Compound  Space group  Method  Result
CaGeO3  C2/c, no. 15  rigid-ion Morse (force field)  unit-cell volume 543.4 Å³; number of formula units Z 8; volume per atom 13.59 Å³
Fe5CoRh2  P4/mmm, no. 123  MACE-MPA-0 (machine-learned potential)  unit-cell volume (Z = 2) 204.2 Å³; volume per atom 12.76 Å³
CoSn  P63/mmc, no. 194  DFT-PBEsol  unit-cell volume (Z = 2) 65.81 Å³
beta-Nb2N  P-31m, no. 162  MS-PBEl  unit-cell volume (9 atoms) 120.6 Å³; volume per atom 13.40 Å³
AuGe  P63/mmc, no. 194  DFT-HSE06  unit-cell volume (4 atoms) 78.58 Å³
Na2TeO4  Pbam, no. 55  DFT-PBEsol  unit-cell volume (14 atoms) 176.4 Å³
Lu3GeS2  C2/c, no. 15  DFT-r2SCAN  unit-cell volume 502.1 Å³; number of formula units Z 4
Li4Ag4Au  I4/mmm, no. 139  DFT-r2SCAN  unit-cell volume (18 atoms) 280.8 Å³
Ba5Zn6  Cmmm, no. 65  r2SCAN+rVV10  unit-cell volume 711.3 Å³; number of formula units Z 2
TiC  P63/mmc, no. 194  PET-OMAD-S (machine-learned potential)  unit-cell volume 47.84 Å³; number of formula units Z 2
GaS  P-3m1, no. 164  PET-OMAD-S+D3(BJ) (machine-learned potential)  unit-cell volume 80.25 Å³; number of atoms in the cell 4; volume per atom 20.06 Å³
IrPtAl2  P4/mmm, no. 123  RPBE  unit-cell volume (Z = 1) 58.02 Å³
Hf3ZrGeSi  C2  DFT-HSE06  unit-cell volume 229.8 Å³; number of atoms in the cell 12; volume per atom 19.15 Å³
O3-NaTiO2  R-3m  DFT-r2SCAN  unit-cell volume (hexagonal axes) 127.4 Å³; number of atoms in the cell 12
Ba3Pd8Ag  R3m, no. 160  DFT-r2SCAN  unit-cell volume (hexagonal axes) 738.7 Å³; number of atoms in the cell 36
MgCdZnTe3  P1, no. 1  MACE-MPA-0+D3(BJ) (machine-learned potential)  unit-cell volume 386.1 Å³; number of atoms in the cell 12; volume per atom 32.17 Å³